Crystal & Symmetry & Case & Functional & Tensile surface stress τ averaged over in-plane directions [N/m] \\
\hline
LaScSb & I4/mmm & (101) surface, ending in half a plane of Sc over La & r2SCAN+rVV10 & 1.3 \\